r2SCAN gives InSiS3 in P-31m a formation energy of -0.7 eV per atom. r2SCAN predicts that AgS in F-43m has a spin polarisation of the current, negative for the minority spin of 0.00 %, a lowest plasma frequency of any direction of 5.26 eV, a highest plasma frequency of any direction of 5.26 eV, a resistivity times mean free path of 9.5 10⁻¹⁶ Ω m², a resistivity times mean free path, along the best axis of 9.5 10⁻¹⁶ Ω m² and a resistivity times mean free path, along the worst axis of 9.5 10⁻¹⁶ Ω m². r2SCAN+rVV10 gives Ba2Zr6BCl17 in I4/m, tetragonal (at a temperature of 300 K) a lattice thermal conductivity (a) of 0.63 W/(m K), a lattice thermal conductivity (b) of 0.63 W/(m K) and a lattice thermal conductivity (c) of 0.79 W/(m K). r2SCAN predicts that intermetallic Fe7Ir in Im-3m, cubic has a site moments (Ir) of 0.73 μB. HSE06 predicts that V_{Pd} in PdGeSeS2 in C2/m, monoclinic (remark: further charges may be stable) has a transition level above valence band (+1/0) of 0.31 eV, a transition level below conduction band (+1/0) of 1.73 eV, a transition level above valence band (0/-1) of 1.00 eV, a transition level below conduction band (0/-1) of 1.05 eV, a transition level above valence band (-1/-2) of 1.34 eV and a transition level below conduction band (-1/-2) of 0.70 eV. r2SCAN + SOC predicts that intermetallic Ni14IrCu in Amm2, orthorhombic has an orbital moments (spins along b, Cu) of 0.006 μB. r2SCAN gives intermetallic Y6ScAl2 in C2/m, monoclinic an elastic constant (C46) of -0.1 GPa. r2SCAN+rVV10 gives Cs3PbHg2Cl9 (cesium lead mercury chloride) in P-3m1, trigonal an electron mass (in the ab plane) of 0.27 m_e and an electron mass (along c) of 0.21 m_e. r2SCAN gives KSb(PO4)2 in R-3, rhombohedral a mean on site force constant (K) of 20 N/m, a mean on site force constant (Sb) of 634 N/m, a mean on site force constant (P) of 1007 N/m and a mean on site force constant (O) of 358 N/m. r2SCAN+rVV10 predicts that ZrTe5 (zirconium pentatelluride) in Cmcm, orthorhombic has an exfoliation energy of 16.7 meV/Å² and an exfoliation energy without the dispersion term of 3.62 meV/Å². r2SCAN+rVV10 gives Cu (001) on a β-gallia-type Ga2O3 (100) substrate a spacing of 2.23 Å. r2SCAN+rVV10 predicts that K2AgSn3S8 (potassium silver tin sulfide) in R3m, rhombohedral has a field gradient Vzz (Ag) of -0.79 ×10²¹ V/m², a field gradient's asymmetry (Ag) of 0.00, a field gradient Vzz (Sn) of 4.99 ×10²¹ V/m² and a field gradient's asymmetry (Sn) of 0.07. HSE06 with spin-orbit coupling where it matters, averaged at 300 K gives Cd3PI2Cl in Pm, monoclinic (carriers: both) a mean hole mass in HSE06 of 0.69 mₑ. r2SCAN+rVV10 gives Pbam Bi2Al4O9(010) on Pm-3m SrTiO3(110) a work of separation of 0.43 J/m², a shortest distance across of 2.24 Å and an interface dipole of -1.00 eV. r2SCAN+rVV10 shifted to the HSE06 gap gives Tl2CdUS4 (thallium cadmium uranium sulfide) in P2/m, monoclinic a calculated onset above band gap of 0.42 eV, an onset of direct absorption at 10 per μm of 2.84 eV, a direct absorption at 589 nm of 0.00 per μm and an efficiency of an ideal solar cell 0.5 μm thick by direct absorption of 11.8 %. r2SCAN+rVV10 predicts that Si0.54Ge0.27Al0.19O1.905 glass (remark: a learned potential made the glass; the cells have voids; this method failed its lab check; its conductivities tend to be low) has a Allen-Feldman thermal conductivity (100 K) of 0.425 W/(m K), a Allen-Feldman thermal conductivity (150 K) of 0.565 W/(m K), a Allen-Feldman thermal conductivity (200 K) of 0.657 W/(m K), a Allen-Feldman thermal conductivity (250 K) of 0.721 W/(m K), a Allen-Feldman thermal conductivity (400 K) of 0.835 W/(m K) and a Allen-Feldman thermal conductivity (500 K) of 0.876 W/(m K). r2SCAN gives NaCdVO4 (sodium cadmium vanadium oxide) in Cmcm, orthorhombic a field gradient Vzz (V) of -0.72 ×10²¹ V/m², a field gradient's asymmetry (V) of 0.08, a quadrupole coupling size (V) of 0.901 MHz and a highest NQR line (V) of 0.193 MHz. PBEsol predicts that InAlS3 (indium aluminum sulfide) in R3c, rhombohedral (uniaxial strain ε = -1.5% along [0001]) has an energy relative to the unstrained cell of 1.542 meV/atom and a uniaxial stress, positive in tension of -1.701 GPa. r2SCAN+rVV10 gives AgCuAl2Te4 in I-4 a calculated band gap of 1.6 eV. r2SCAN+U predicts that Mg5VO6 (magnesium vanadium oxide) in P4/mmm, tetragonal has a magnetic moment of 0.0 μB per atom. r2SCAN gives Sc4TeSe3 in Pmmm, orthorhombic an elastic constant (C44) of 24.6 GPa, an elastic constant (C55) of 80.8 GPa and an elastic constant (C66) of 24.4 GPa. r2SCAN gives Y6RhP2S3 in C2/m, monoclinic an elastic constant (C46) of -7.7 GPa. r2SCAN gives Sc6Se2S in P21/c a shear modulus of 42.5 GPa, a Young's modulus of 107 GPa, a Poisson ratio of 0.26, a density of 4.06 g/cm³, a hydrostatic bulk modulus of 73.6 GPa and a universal anisotropy index of 0.99. r2SCAN+U gives TlPu2O6 (thallium plutonium oxide) in P312, trigonal a mean Bader charge (Tl) of 1.65 e, a mean Bader charge (Pu) of 2.52 e and a mean Bader charge (O) of -1.12 e. r2SCAN+U gives the (010) facet of Ba4FeRuO8 (barium iron ruthenium oxide) in Cmmm, orthorhombic (top layer Ba2O2, then FeRuO4) a surface energy of 0.5 J/m². HLE16 gives Ba2BiTaO6 in C2/m (+1.5% biaxial strain in the (010) plane) (remark: doubtful) an electron effective mass of 0.62 electron masses. HSE06 gives Ba3Si2N4 in Imma a calculated band gap of 0.0 eV. r2SCAN+rVV10 predicts that Sb2O2(CO3) in Cm, monoclinic has a nearest neighbours (C–O) of 1.25 Å and a nearest neighbours (Sb–O) of 1.94 Å. r2SCAN + SOC gives Rb2HfW3O12 (rubidium hafnium tungsten oxide) in R-3m, rhombohedral a r2SCAN gap with the coupling of 2.79 eV. r2SCAN predicts that NbGe (niobium germanide) in P213, cubic (remark: metallic, and in good metals electrons carry most of the heat) has an electronic thermal conductivity by Wiedemann Franz at 300 K of 25 W/(m K), a bulk over shear modulus of 2.04, a longitudinal sound speed of 5.88 km/s, a transverse sound speed of 3.20 km/s, a mean sound speed of 3.57 km/s, a Debye temperature of 414 K and a minimum lattice thermal conductivity of 1.0 W/(m K). r2SCAN+U gives SrNiCoF6 (strontium nickel cobalt fluoride) in P-31c, trigonal a mean on site force constant (Sr) of 123 N/m, a mean on site force constant (Ni) of 243 N/m, a mean on site force constant (Co) of 216 N/m and a mean on site force constant (F) of 104 N/m. r2SCAN gives ZrP2 (zirconium diphosphide) in Pnma, orthorhombic an interband ε2 (0.5 eV) of 26, an interband ε2 (0.75 eV) of 28, an interband ε2 (1 eV) of 27, an interband ε2 (1.25 eV) of 19, an interband ε2 (1.5 eV) of 18 and an interband ε2 (2 eV) of 16.